With r2SCAN+U, we obtain for trigonal YCrIrO6 (P-31c, No. 163) a Vzz(O) of 5.99 ×10²¹ V/m², an electric field gradient asymmetry η at the oxygen nucleus of 0.36, an absolute value of the nuclear quadrupole coupling constant of oxygen of 3.71 MHz and a position of the highest-frequency peak in the oxygen NQR spectrum of 1.09 MHz.
Calculations on orthorhombic Nb2Pt3 (Immm, No. 71) with DFT (r2SCAN) yield a Vzz(Nb) of 2.55 ×10²¹ V/m², an electric field gradient asymmetry η at the niobium nucleus of 0.44, an absolute value of the nuclear quadrupole coupling constant of niobium of 19.8 MHz and a position of the highest-frequency peak in the niobium NQR spectrum of 3.24 MHz.
Calculations on hexagonal CaNb6Sn6 (P6/mmm, No. 191) with DFT (r2SCAN) yield a Vzz(Ca) of -1.18 ×10²¹ V/m², an electric field gradient asymmetry η at the calcium nucleus of 0.00, an absolute value of the nuclear quadrupole coupling constant of calcium of 1.16 MHz, a position of the highest-frequency peak in the calcium NQR spectrum of 0.248 MHz, a Vzz(Nb) of 11.2 ×10²¹ V/m² and an electric field gradient asymmetry η at the niobium nucleus of 0.89.
With DFT (r2SCAN), we obtain for tetragonal BaMoRuP2 (I-4m2, No. 119) a Vzz(Ba) of -11.5 ×10²¹ V/m², an electric field gradient asymmetry η at the barium nucleus of 0.00, an absolute value of the nuclear quadrupole coupling constant of barium of 65.8 MHz, a position of the highest-frequency peak in the barium NQR spectrum of 32.9 MHz, a Vzz(Mo) of 10.0 ×10²¹ V/m² and an electric field gradient asymmetry η at the molybdenum nucleus of 0.00.
Calculations on HfPd4Au5 (P-1) with DFT (r2SCAN) yield a Vzz(Hf) of 5.80 ×10²¹ V/m², an absolute value of the nuclear quadrupole coupling constant of hafnium of 472 MHz and a position of the highest-frequency peak in the hafnium NQR spectrum of 100 MHz.
Calculations on tetragonal La2Rh4AgSb3 (P-4m2, No. 115) with DFT (r2SCAN) yield a Vzz(La) of 4.33 ×10²¹ V/m², an electric field gradient asymmetry η at the lanthanum nucleus of 0.47, an absolute value of the nuclear quadrupole coupling constant of lanthanum of 21.6 MHz, a position of the highest-frequency peak in the lanthanum NQR spectrum of 4.52 MHz, a Vzz(Ag) of 3.70 ×10²¹ V/m² and an electric field gradient asymmetry η at the silver nucleus of 0.00.
With DFT (r2SCAN), we obtain for Y8CoGa2 (C2/m) a Vzz(Co) of 0.99 ×10²¹ V/m², an electric field gradient asymmetry η at the cobalt nucleus of 0.61, an absolute value of the nuclear quadrupole coupling constant of cobalt of 10.0 MHz, a position of the highest-frequency peak in the cobalt NQR spectrum of 2.06 MHz, a Vzz(Ga) of 2.90 ×10²¹ V/m² and an electric field gradient asymmetry η at the gallium nucleus of 0.39.
With r2SCAN+rVV10, we obtain for Sn4SbTeSe2 (P2/m) a Vzz(Sb) of 3.52 ×10²¹ V/m², an electric field gradient asymmetry η at the antimony nucleus of 0.03, an absolute value of the nuclear quadrupole coupling constant of antimony of 46.3 MHz, a position of the highest-frequency peak in the antimony NQR spectrum of 13.9 MHz, a Vzz(Te) of 3.63 ×10²¹ V/m² and an electric field gradient asymmetry η at the tellurium nucleus of 0.53.
Calculations on monoclinic NaCrHfS4 (P2/m, No. 10) with DFT (r2SCAN) yield a Vzz(Na) of -0.57 ×10²¹ V/m², an electric field gradient asymmetry η at the sodium nucleus of 0.28, an absolute value of the nuclear quadrupole coupling constant of sodium of 1.44 MHz, a position of the highest-frequency peak in the sodium NQR spectrum of 0.729 MHz, a Vzz(Cr) of 1.25 ×10²¹ V/m² and an electric field gradient asymmetry η at the chromium nucleus of 0.92.
With r2SCAN+rVV10, we obtain for orthorhombic Ba2SrGe (Cmcm, No. 63) a Vzz(Ba) of 4.77 ×10²¹ V/m², an electric field gradient asymmetry η at the barium nucleus of 0.01, an absolute value of the nuclear quadrupole coupling constant of barium of 27.2 MHz, a position of the highest-frequency peak in the barium NQR spectrum of 13.6 MHz, a Vzz(Sr) of 9.21 ×10²¹ V/m² and an electric field gradient asymmetry η at the strontium nucleus of 0.12.
With DFT (r2SCAN), we obtain for cubic Cd4Be3Si3O12S (P-43n, No. 218) a Vzz(S) of 0.00 ×10²¹ V/m².
Calculations on tetragonal SrHg2CdF8 (I-4m2, No. 119) with DFT (r2SCAN) yield a Vzz(Sr) of -0.66 ×10²¹ V/m², an electric field gradient asymmetry η at the strontium nucleus of 0.00, an absolute value of the nuclear quadrupole coupling constant of strontium of 4.87 MHz, a position of the highest-frequency peak in the strontium NQR spectrum of 0.812 MHz, a Vzz(Cd) of 0.59 ×10²¹ V/m² and an electric field gradient asymmetry η at the cadmium nucleus of 0.00.
With DFT (r2SCAN), we obtain for La4In3Sn (I4/mmm) a Vzz(La) of 1.11 ×10²¹ V/m², an electric field gradient asymmetry η at the lanthanum nucleus of 0.32, an absolute value of the nuclear quadrupole coupling constant of lanthanum of 5.51 MHz, a position of the highest-frequency peak in the lanthanum NQR spectrum of 1.17 MHz, a Vzz(Sn) of 0.46 ×10²¹ V/m² and an electric field gradient asymmetry η at the tin nucleus of 0.00.
With DFT (r2SCAN), we obtain for tetragonal HfTa5Mn4 (P4/mmm, No. 123) a Vzz(Hf) of 1.26 ×10²¹ V/m², an electric field gradient asymmetry η at the hafnium nucleus of 0.00, an absolute value of the nuclear quadrupole coupling constant of hafnium of 103 MHz and a position of the highest-frequency peak in the hafnium NQR spectrum of 22.0 MHz.
Calculations on rhombohedral CaLa2Pt (R3m, No. 160) with DFT (r2SCAN) yield a Vzz(Ca) of 0.07 ×10²¹ V/m², an electric field gradient asymmetry η at the calcium nucleus of 0.00, an absolute value of the nuclear quadrupole coupling constant of calcium of 0.068 MHz and a position of the highest-frequency peak in the calcium NQR spectrum of 0.015 MHz.
With DFT (r2SCAN), we obtain for rhombohedral La2MgPdO6 (R-3, No. 148) a Vzz(La) of 10.8 ×10²¹ V/m², an electric field gradient asymmetry η at the lanthanum nucleus of 0.00, an absolute value of the nuclear quadrupole coupling constant of lanthanum of 54.0 MHz, a position of the highest-frequency peak in the lanthanum NQR spectrum of 11.6 MHz, a Vzz(Mg) of 0.39 ×10²¹ V/m² and an electric field gradient asymmetry η at the magnesium nucleus of 0.00.
Calculations on orthorhombic CaYNiS3 (Cmcm, No. 63) with DFT (r2SCAN) yield a Vzz(Ca) of -1.79 ×10²¹ V/m², an electric field gradient asymmetry η at the calcium nucleus of 0.87, an absolute value of the nuclear quadrupole coupling constant of calcium of 1.77 MHz, a position of the highest-frequency peak in the calcium NQR spectrum of 0.348 MHz, a Vzz(Y) of 2.48 ×10²¹ V/m² and an electric field gradient asymmetry η at the yttrium nucleus of 0.31.
Calculations on ScZnInSn (Pmmm) with DFT (r2SCAN) yield a Vzz(Sn) of 19.7 ×10²¹ V/m² and an electric field gradient asymmetry η at the tin nucleus of 0.19.
Calculations on La2SnO2S3 (Pnma) with DFT (r2SCAN) yield a Vzz(La) of 10.9 ×10²¹ V/m², an electric field gradient asymmetry η at the lanthanum nucleus of 0.06, an absolute value of the nuclear quadrupole coupling constant of lanthanum of 54.4 MHz, a position of the highest-frequency peak in the lanthanum NQR spectrum of 11.6 MHz, a Vzz(Sn) of -17.2 ×10²¹ V/m² and an electric field gradient asymmetry η at the tin nucleus of 0.40.
With r2SCAN+U, we obtain for CrSnF5 (Immm) a Vzz(Cr) of -4.03 ×10²¹ V/m², an electric field gradient asymmetry η at the chromium nucleus of 0.80, an absolute value of the nuclear quadrupole coupling constant of chromium of 14.6 MHz, a position of the highest-frequency peak in the chromium NQR spectrum of 8.04 MHz, a Vzz(Sn) of -6.28 ×10²¹ V/m² and an electric field gradient asymmetry η at the tin nucleus of 0.98.
Calculations on CuInTiS3 (Cmcm) with DFT (r2SCAN) yield a Vzz(Cu) of 0.25 ×10²¹ V/m², an electric field gradient asymmetry η at the copper nucleus of 0.63, an absolute value of the nuclear quadrupole coupling constant of copper of 1.33 MHz, a position of the highest-frequency peak in the copper NQR spectrum of 0.706 MHz, a Vzz(In) of -2.52 ×10²¹ V/m² and an electric field gradient asymmetry η at the indium nucleus of 0.04.
With DFT (r2SCAN), we obtain for tetragonal AgAu7Ga2Sn2 (I4/mmm, No. 139) a Vzz(Ga) of -11.3 ×10²¹ V/m², an electric field gradient asymmetry η at the gallium nucleus of 0.00, an absolute value of the nuclear quadrupole coupling constant of gallium of 46.8 MHz and a position of the highest-frequency peak in the gallium NQR spectrum of 23.4 MHz.
With DFT (r2SCAN), we obtain for orthorhombic RbBe2PH2 (Cmcm, No. 63) a Vzz(Rb) of -1.65 ×10²¹ V/m², an electric field gradient asymmetry η at the rubidium nucleus of 0.53, an absolute value of the nuclear quadrupole coupling constant of rubidium of 5.32 MHz, a position of the highest-frequency peak in the rubidium NQR spectrum of 2.78 MHz, a Vzz(Be) of -0.26 ×10²¹ V/m² and an electric field gradient asymmetry η at the beryllium nucleus of 0.46.
Calculations on hexagonal NdMgGa (P-62m, No. 189) with DFT (r2SCAN) yield a Vzz(Mg) of -0.46 ×10²¹ V/m², an electric field gradient asymmetry η at the magnesium nucleus of 0.47, an absolute value of the nuclear quadrupole coupling constant of magnesium of 2.22 MHz and a position of the highest-frequency peak in the magnesium NQR spectrum of 0.639 MHz.
With DFT (r2SCAN), we obtain for trigonal LiMnTeO6 (P312, No. 149) a Vzz(Li) of 0.01 ×10²¹ V/m², a Vzz(Mn) of 1.79 ×10²¹ V/m², an electric field gradient asymmetry η at the manganese nucleus of 0.02, an absolute value of the nuclear quadrupole coupling constant of manganese of 14.3 MHz, a position of the highest-frequency peak in the manganese NQR spectrum of 4.29 MHz and a Vzz(Te) of 4.93 ×10²¹ V/m².
With DFT (r2SCAN), we obtain for cubic Lu3Ga5O12 (lutetium gallium garnet) (Ia-3d, No. 230) a Vzz(Lu) of 8.59 ×10²¹ V/m², an electric field gradient asymmetry η at the lutetium nucleus of 0.75, an absolute value of the nuclear quadrupole coupling constant of lutetium of 725 MHz, a position of the highest-frequency peak in the lutetium NQR spectrum of 146 MHz, a Vzz(O) of 5.36 ×10²¹ V/m² and an electric field gradient asymmetry η at the oxygen nucleus of 0.63.
Calculations on rhombohedral Th2GeSe (R-3m, No. 166) with r2SCAN+rVV10 yield a Vzz(Th) of 3.25 ×10²¹ V/m², an electric field gradient asymmetry η at the thorium nucleus of 0.00, an absolute value of the nuclear quadrupole coupling constant of thorium of 245 MHz, a position of the highest-frequency peak in the thorium NQR spectrum of 73.4 MHz, a Vzz(Ge) of 1.57 ×10²¹ V/m² and an electric field gradient asymmetry η at the germanium nucleus of 0.00.
Calculations on rhombohedral C8H12FeK2N12 (R-3, No. 148) with r2SCAN+rVV10 yield a Vzz(K) of -0.143 ×10²¹ V/m², an electric field gradient asymmetry η at the potassium nucleus of 0.00, an absolute value of the nuclear quadrupole coupling constant of potassium of 0.208 MHz, a position of the highest-frequency peak in the potassium NQR spectrum of 0.104 MHz, a Vzz(Fe) of -0.23 ×10²¹ V/m² and an electric field gradient asymmetry η at the iron nucleus of 0.00.
Calculations on NaPt5Ge2 (Immm) with DFT (r2SCAN) yield a Vzz(Na) of 0.65 ×10²¹ V/m², an electric field gradient asymmetry η at the sodium nucleus of 0.29, an absolute value of the nuclear quadrupole coupling constant of sodium of 1.63 MHz, a position of the highest-frequency peak in the sodium NQR spectrum of 0.828 MHz, a Vzz(Ge) of 10.2 ×10²¹ V/m² and an electric field gradient asymmetry η at the germanium nucleus of 0.73.
With DFT (r2SCAN), we obtain for YRuBN (P4/nmm) a Vzz(Y) of -8.62 ×10²¹ V/m², an electric field gradient asymmetry η at the yttrium nucleus of 0.00, a Vzz(Ru) of 5.92 ×10²¹ V/m², an electric field gradient asymmetry η at the ruthenium nucleus of 0.00, an absolute value of the nuclear quadrupole coupling constant of ruthenium of 65.8 MHz and a position of the highest-frequency peak in the ruthenium NQR spectrum of 19.7 MHz.
With r2SCAN+rVV10, we obtain for KTmCl4 (C2/c) a Vzz(K) of 0.85 ×10²¹ V/m².
With DFT (r2SCAN), we obtain for tetragonal GaRuSbO6 (P42nm, No. 102) a Vzz(Ga) of 2.64 ×10²¹ V/m², an electric field gradient asymmetry η at the gallium nucleus of 0.33, an absolute value of the nuclear quadrupole coupling constant of gallium of 10.9 MHz, a position of the highest-frequency peak in the gallium NQR spectrum of 5.56 MHz, a Vzz(Ru) of 18.3 ×10²¹ V/m² and an electric field gradient asymmetry η at the ruthenium nucleus of 0.14.